SrB2PtO6 (R-3), +2% biaxial strain in the (11-20) plane
functional: HSE06+BSE
energy of the first bright exciton: 3.484 eV